Computed values

formula & space group & theory & result \\
\hline
Al2LaV & P-1 & r2SCAN meta-GGA & unit cell volume (80 atoms) 1634 Å³; volume per atom 20.43 Å³ \\
AgKS & Cmcm & r2SCAN meta-GGA & unit cell volume (Z = 4) 320.4 Å³ \\
As2O8SrV2 & P4bm & r2SCAN+U & unit cell volume 353.9 Å³; number of atoms in the cell 26; volume per atom 13.61 Å³ \\
CdCu2Zr & Fm-3m & DFT (PBEsol) & unit cell volume (Z = 4) 250.5 Å³ \\